We ran r²SCAN+U on NpVF6 (Fm-3m) and found that its energy above hull (E_hull) is 108 meV atom⁻¹, its density ρ is 4.39 g/cm3 and its spin-orbit-corrected formation energy per atom is -3.602 eV atom⁻¹.
When Ga4O16Ti5 (C2/m) is calculated with r2SCAN meta-GGA, the rigidity modulus is 90 GPa and the modulus of elasticity is 232 GPa.
When Er3K3Se8Zr (R-3m) is calculated with r²SCAN+rVV10 shifted to the HSE06 gap (remark: 4f levels left out), the calculated onset energy in excess of the band gap E_g is 0.16 eV, the energy at which direct absorption first reaches 10 per micrometre is 3.01 eV, the coefficient of direct absorption for 589 nm light is 0.00 per μm and the maximum theoretical PV efficiency for a 0.5-micrometer-thick absorber (direct absorption only) is 15.1 %.
When Ba2Sr2MnFeTa2O12 (P-4m2) is calculated with HSE06 hybrid DFT, the calculated VBM–CBM gap is 2.17 eV.
We ran r2SCAN meta-GGA on Al2Ga4Sn (P-1) and found that its Fermi-level density of states g(E_F) in the presence of SOC is 0.37 per eV per atom.
When TlOBr (Pmmn) is calculated with r²SCAN+rVV10, the average partial charge on thallium by Bader partitioning is 1.47 e, the average partial charge on bromine by Bader partitioning is -0.40 e and the average partial charge on oxygen by Bader partitioning is -1.07 e.
When BaRh2Zn (Pmmn) is calculated with r2SCAN meta-GGA, the magnetization is 0.040 T and the electron spin polarisation at ε_F is -65 %.
We ran r²SCAN+rVV10 on CLa14O7Sb8 (P4bm) and found that its calculated VBM–CBM gap is 0.00 eV.
We ran r²SCAN+rVV10 on BiSb2Sn (P4/mmm) and found that its σ_abs/V for a small spherical nanoparticle in water at λ = 400–700 nm is 3.9 μm²/μm³ and its σ_abs/V for a small spherical nanoparticle in water at λ = 700–1350 nm is 1.2 μm²/μm³.
When Cl5Sc (P2/m) is calculated with r²SCAN+rVV10, the in-plane electron effective mass is 0.90 m_0, the density-of-states mass of conduction electrons is 2.3 m_0, the N_C (300 K) is 8.6e+19 cm⁻³, the energy offset of the second conduction band from the first is 0.36 eV, the effective mass of holes is 14 m_0 and the intralayer hole effective mass is 12 m_0.
When Fr2O5Ti2 (C2/m) (at T = 600 K) is calculated with r²SCAN+U, the lattice thermal conductivity (κ_l) along [100] is 1.7 W/m·K, the κ_L along b is 2.0 W/m·K and the lattice part of the thermal conductivity along c is 0.81 W/m·K.
When CuN2Sr2 (I4/mmm) is calculated with r2SCAN meta-GGA, the K_0 is 75 GPa.
We ran r2SCAN meta-GGA on Al2CuPd4Y (R-3m) and found that its calculated VBM–CBM gap is 0.00 eV.
We ran r2SCAN meta-GGA on HfScZr6 (Amm2) and found that its rigidity modulus is 47.5 GPa, its modulus of elasticity is 122 GPa, its Poisson's ratio σ is 0.28, its density ρ is 6.84 g/cm3, its bulk modulus B is 91.6 GPa and its universal elastic anisotropy index is 0.07.
We ran r²SCAN+rVV10 on Im-3m Ir3Ge7(100) on Cmcm ZrSi(010) and found that its ideal work of separation (W_sep) is 2.17 J m⁻², its shortest nearest-neighbor distance across the interface is 2.39 Å and its contact potential is 0.11 eV.
When CNi2V4 (Fd-3m) is calculated with r2SCAN meta-GGA, the unscreened plasma frequency is 0.78 eV, the RMS Fermi velocity is 1.33 ×10⁵ m/s and the resistivity–mean free path product (ρλ) is 121 ×10⁻¹⁶ Ω m².
When AsAu6Cu5 (Immm) is calculated with r2SCAN meta-GGA, the main component V_zz of the EFG tensor at As is 5.79 ×10²¹ V/m², the EFG asymmetry parameter η at the As site is 0.19, the magnitude of e²qQ/h at the As site is 43.5 MHz and the highest As NQR frequency is 21.9 MHz.
We ran r²SCAN+rVV10 on CaO4TlV (P21/m) and found that its energy above hull (E_hull) is 55 meV atom⁻¹, its energy of cohesion is 5.51 eV atom⁻¹, its density ρ is 5.03 g/cm3 and its spin-orbit-corrected formation energy per atom is -2.502 eV atom⁻¹.
We ran r2SCAN meta-GGA on CaF4Rb2 (I4/mmm) and found that its average partial charge on rubidium by Bader partitioning is 0.90 e, its average partial charge on calcium by Bader partitioning is 1.65 e and its average partial charge on fluorine by Bader partitioning is -0.86 e.
We ran r²SCAN+rVV10 on Bi2OSe2 (P4/nmm) and found that its magnetic moment per atom is 0.00 μB/atom.
When a (01-12) slab of rhombohedral In2O3 is calculated with r2SCAN meta-GGA, the surface energy is 1.32 J m⁻².
When v_Se^{0} (next to 2 Mo and 1 V) in Mo2Se8VW (Pmm2) (24-site supercell) is calculated with HSE06 hybrid DFT, the density of states within about 0.4 eV of the Fermi energy is 0.100 states/eV per atom, the spin polarisation in the vicinity of the Fermi level is -33.25 %, the net spin magnetisation per cell is 1.986 μ_B and the maximum local spin moment is 1.683 μ_B.
We ran r²SCAN+rVV10 on AsSb2SeY4 (P2/m) and found that its unscreened free-carrier plasma energy ħω_p is 3.67 eV, its lowest plasmon excitation energy is 0.98 eV, its optical transparency window width ΔE above the plasmon is 0.03 eV, its solar absorptance at zero transmittance is 63 %, its VLT (10 nm film) is 42 % and its hyperbolic bandwidth is 0.00 eV.
We ran r²SCAN+U on Mn2O9Sr3Ti (P-3m1) (at T = 600 K) and found that its phonon frequency below which 50% of the heat is carried is 108 cm-1 and its phonon frequency below which 90% of the heat is carried is 370 cm-1.